intermetallic Y₃Pd₄ (space group R3̄) / DFT-r2SCAN / net moment: 0.00 μB/formula unit